{"formula": "tetragonal SrTiO3", "sg": "I4/mcm", "case": "self-trapped electron", "xc": "r²SCAN", "remark": "By its imaginary polar vibration the perfect crystal would distort at 0 K, and these numbers are for the undistorted form; no self-trapped carrier was found", "energy gain of the trapped state over the delocalized state [eV]": 0.00}